Simulation summary

| Formula | Symmetry | System | experiment | Theory | Remark | Result |
|---|---|---|---|---|---|---|
| full-Heusler Fe2TiGe | Fm-3m | - | - | r2SCAN | - | ρ_calc 8.18 g/cc; formation energy with respect to competing phases 95 meV atom⁻¹; cohesive energy (E_coh) 4.76 eV per atom |
| monoclinic Ti₄Nb₃ | #11 | - | - | HSEsol | - | D(E) averaged from about 0.4 eV below to about 0.4 eV above EF 1.101 states/eV per atom |
| monoclinic Ta₄C₃ | #12 | - | - | r2SCAN | - | mean atomic volume 12.3 Å³/atom |
| rhombohedral Cr₃Fe₂Si₂ | #160 | - | - | r2SCAN | metallic, and in good metals electrons carry most of the heat | Pugh's ductility index (B/G) 1.28; longitudinal sound velocity vL 6.91 km/s; shear sound velocity 4.27 km/s; mean acoustic wave velocity 4.71 km/s; ΘD 626 K; amorphous limit of the lattice thermal conductivity 1.7 W/mK |
| BaCu2O3 | Cmmm | - | - | r2SCAN | - | D(E) averaged from about 0.2 eV below to about 0.2 eV above EF 0.291 states/eV per atom |
| tetragonal MgNiAu₂ | #123 | - | - | r2SCAN | - | average interband contribution to Im(ε) in the 800–2500 nm range 36 |
| Hf2Mo | C2/m | on the lattice of Ti2Mo | - | PBEsol | - | calculated bandgap energy 0.00 eV |
| tetragonal ZnF₂ (100) on top of cubic BeTe (110) | - | - | - | r²SCAN+rVV10 | - | work per unit area to separate the interface into two free surfaces 1.17 J/m2; shortest nearest-neighbor distance across the interface 1.51 Å; interface dipole -0.0974 eV |
| B1 MgO | - | silver interstitial | - | DD-RSH-CAM | further charges may be stable | zero-phonon transition energy for electron capture by the q = +2 defect 6.61 eV; reorganization energy for electron capture by the q = +2 defect 1.49 eV; average phonon energy ⟨ħω⟩ for electron trapping at a defect of charge +2 71 meV; classical NMP barrier (e⁻ capture, initial charge state +2) 4.40 eV; vertical emission energy for radiative electron capture by the +2 state 5.12 eV; emission bandwidth at 300 K for electron capture by a center of charge +2 0.82 eV |
| Ti2Ni9Ru | P4/mmm | - | - | r2SCAN | - | maximum spin moment within an atomic sphere 1.80 μB |
| triclinic V₈GaC₄ | #2 | neutral gallium-on-vanadium antisite defect (site 1 of 4), 26-atom cell | - | PBEsol | - | D(E) averaged from about 0.4 eV below to about 0.4 eV above EF 0.671 states/eV per atom |
| orthorhombic CaTi₂O₄ | #63 | - | - | PBEsol+DMFT at 600 K | - | magnetic-ion contribution to the states at the poorer edge of the DMFT gap (0 if there is no gap or a wide band sets it) 0.00 % |
| tetragonal BiOBr | - | on the r2SCAN+rVV10 structure | smallest direct gap 3.0 eV (293 K, optical absorption) | PBE0 | - | calculated smallest direct gap 3.98 eV |
| Sr2TeCl2 | P-3m1 | - | - | WC | - | polycrystalline shear modulus in the Voigt-Reuss-Hill approximation 17.24 GPa; Young's modulus (Voigt–Reuss–Hill average) 44.73 GPa; C11 55.95 GPa; C12 27.05 GPa; C13 28.78 GPa |
| tetragonal CoSb₂O₄(100) slab | #84 | top layer SbO₂, then Sb (out of Sb₂O₂) and O, from the bulk band edges | - | r²SCAN+U | - | surface electron affinity χ 4.17 eV |
| orthorhombic La₂IrB₁₀ | #55 | - | - | r2SCAN | - | zz component of the La electric-field-gradient tensor in its principal axis system 6.13 ×10²¹ V/m²; EFG asymmetry parameter η at the La site 0.06; modulus of the lanthanum nuclear quadrupole coupling e²Qq/h 30.5 MHz; highest ν_NQR(La) 6.54 MHz |